{"compound": "C24H18Cl4Mn2N12", "space_group": "P-1, triclinic", "method": "r2SCAN + SOC", "magnetic anisotropy constant [MJ/m³]": 0.034, "magnetic anisotropy energy [meV per magnetic atom]": 0.072}
{"compound": "CuInHfS4", "space_group": "Imma", "method": "r²SCAN", "energy above hull [meV/atom]": 26, "cohesive energy [eV/atom]": 4.61, "density [g/cm³]": 5.59, "formation energy with spin-orbit coupling [eV/atom]": -1.111}
{"compound": "P4/nmm TaMoN(001) on F-43m CdTe(100)", "method": "r2SCAN+rVV10", "remark": "this method failed a lab check: work of separation", "work of separation [J/m²]": 0.668}
{"compound": "O7 P2 Sc1", "space_group": "P2_1, monoclinic", "method": "r²SCAN", "bulk over shear modulus": 2.17, "longitudinal sound speed [km/s]": 6.08, "transverse sound speed [km/s]": 3.25, "mean sound speed [km/s]": 3.63, "Debye temperature [K]": 439, "minimum lattice thermal conductivity [W/(m K)]": 1.2}
{"compound": "La2 O5 Sn1", "space_group": "Pbam, orthorhombic", "method": "HSE06", "computed least direct gap [eV]": 3.81, "computed band gap with spin-orbit coupling [eV]": 3.77, "computed least direct gap with spin-orbit coupling [eV]": 3.81}
{"compound": "Cs2 Rb1 Ta1 Te4", "space_group": "I-42m, tetragonal", "method": "HSE06", "computed band gap [eV]": 2.1}
{"compound": "Pb1 Sn1 Te2", "space_group": "R-3m, rhombohedral", "system": "holes", "method": "HSE06 + SOC", "Seebeck coefficient at 900 K (doping 1e+18 per cm³) [μV/K]": 43, "Seebeck coefficient at 900 K (doping 1e+19 per cm³) [μV/K]": 142, "Seebeck coefficient at 900 K (doping 1e+20 per cm³) [μV/K]": 232, "Seebeck coefficient at 900 K (doping 1e+21 per cm³) [μV/K]": 106}
{"compound": "La3 Mn1 Si2", "space_group": "Pnma, orthorhombic", "method": "r²SCAN", "magnetisation [T]": 0.16, "spin polarisation at Fermi level [%]": -55}
{"compound": "O3 Pb2", "space_group": "R-3, rhombohedral", "system": "N(O), host decomposition products as atomic reservoirs", "method": "r2SCAN+rVV10 with HSE06 band edges", "remark": "further charges may be stable", "formation energy with Fermi level at valence band top (charge +2) [eV]": 3.56, "formation energy with Fermi level at valence band top (charge +1) [eV]": 4.19, "formation energy with Fermi level at valence band top (charge 0) [eV]": 4.94, "formation energy with Fermi level at valence band top (charge -1) [eV]": 5.85}
{"compound": "Ba1 F6 Pb1", "space_group": "R-3, rhombohedral", "system": "S(F)", "method": "r2SCAN with HSE06 band edges", "remark": "further charges may be stable", "transition level above valence band (+3/+2) [eV]": 2.69, "transition level below conduction band (+3/+2) [eV]": 2.68, "transition level above valence band (+2/+1) [eV]": 3.33, "transition level below conduction band (+2/+1) [eV]": 2.04, "transition level above valence band (+1/0) [eV]": 3.37, "transition level below conduction band (+1/0) [eV]": 1.99}
{"compound": "Al1 Cs1 P2 S4 Se3", "space_group": "C2, monoclinic", "method": "r2SCAN+rVV10", "computed least direct gap [eV]": 2.48}
{"compound": "FeCo2Ga–6H-SiC(0001) interface", "method": "r²SCAN", "interface energy [J/m²]": 3.37}
{"compound": "S2 Se1 Tl4", "space_group": "Cmcm, orthorhombic", "method": "r2SCAN+rVV10", "states at the Fermi level [per eV per atom]": 0.023}
{"compound": "Na5 O6 Tc1", "space_group": "C2/m, monoclinic", "method": "r2SCAN shifted to the HSE06 gap", "onset of direct absorption at 1 per μm [eV]": 2.91, "computed onset above band gap [eV]": 0.16, "onset of direct absorption at 10 per μm [eV]": 3.16, "direct absorption at 589 nm [per μm]": 0.00, "efficiency of an ideal solar cell 0.5 μm thick by direct absorption [%]": 5.7}
{"compound": "InAs–InGaSb (In content 31.25%) heterointerface, pseudomorphic on AlAs0.0625Sb0.9375(110)", "method": "HSE06 + SOC", "electron barrier from the first layer into the second [eV]": 0.857, "hole barrier from the first layer into the second [eV]": -0.668, "computed first layer's gap [eV]": 0.204, "computed second layer's gap [eV]": 0.394}
{"compound": "As3 Ca2 Pt7 Sc1", "space_group": "I-4m2, tetragonal", "method": "r²SCAN", "electrons per atom (filled shells, As 4p)": 3.9, "band centre from the Fermi level (filled shells, As 4p) [eV]": -4.55}
{"compound": "O6 Sc2 W1", "space_group": "P321, trigonal", "method": "r²SCAN", "electron Frohlich coupling": 3.17, "electron polaron binding [meV]": 276, "electron polaron mass [m_e]": 4.2, "mean longitudinal polar phonon [meV]": 83}
{"compound": "Mn1 Ni1 Pt1 V1", "space_group": "Pmmm, orthorhombic", "method": "r²SCAN", "nearest neighbours (Ni–Pt) [Å]": 2.63, "nearest neighbours (V–Mn) [Å]": 2.63}
{"compound": "NdTe2Se", "space_group": "Cmcm", "method": "r2SCAN+rVV10", "interband ε2 (0.5 eV)": 14, "interband ε2 (0.75 eV)": 19, "interband ε2 (1 eV)": 8.5, "interband ε2 (1.25 eV)": 4.2, "interband ε2 (1.5 eV)": 2.7, "interband ε2 (2 eV)": 1.7}
{"compound": "Ni7 Pt1", "space_group": "Fm-3m, cubic", "method": "EAM (force field)", "remark": "without LO-TO splitting", "highest zone-center phonon [cm⁻¹]": 310}
{"compound": "zinc blende SiGe", "system": "nearest-neighbor B(Si)–F(i) pair, atomically ordered alloy", "method": "HSE06", "remark": "B_Si–F_i can rearrange into a lower defect; B_Si(-1) can rearrange into a lower defect; F_i can rearrange into a lower defect", "binding energy (positive if they attract) (B_Si(-1) + F_i(-1) → B_Si–F_i(-2)) [eV]": -0.52}
{"compound": "Ba1 Cu1 O4", "space_group": "P-1, triclinic", "method": "r2SCAN+U", "volume [Å³ per atom]": 15}
{"compound": "Ag1 F6 Si1", "space_group": "P-1, triclinic", "method": "r²SCAN", "Curie temperature [K]": 2.7, "mean field temperature [K]": 4.2, "Curie Weiss temperature [K]": 4.2, "magnon bandwidth [meV]": 3.9, "spin wave stiffness [meV Å²]": 5.7, "exchange stiffness [pJ/m]": 0.02}
{"compound": "HfV8Mo3", "space_group": "P3m1", "system": "Ta substituting for V (site 4 of 4), 1 in 24", "method": "SCAN+rVV10", "remark": "doubtful: it includes the strain energy of another functional's geometry", "substitution energy [eV]": 0.5}